compound, symmetry, functional, remark, result
Mg2Hg2SeTe3, R3m, PBEsol, doubtful: it relaxed to a cell whose proportions differ from the given one's by over 8%, unit cell volume (hexagonal axes) 777.4 Å³; number of atoms in the cell 24; volume per atom 32.39 Å³
orthorhombic Br2ClCsSn, "Pmc21, orthorhombic", r2SCAN+rVV10, -, unit-cell volume 364.8 Å³; number of atoms in the cell 10